When FeNiS4 [No. 14] is calculated with PBEsol+DMFT at 600 K with a fixed double counting, the magnetic ions' share of the states at the poorer edge of the gap by DMFT, taken as 0 if there is no gap or a wide band sets it is 0.00 % and the electronic heat capacity coefficient by DMFT is 18.6 mJ/(mol K²).
We ran PBEsol+DMFT at 600 K with a fixed double counting on AlFeHf [No. 38] and found that its magnetic ions' share of the states at the poorer edge of the gap by DMFT, taken as 0 if there is no gap or a wide band sets it is 0.00 % and its electronic heat capacity coefficient by DMFT is 32.4 mJ/(mol K²).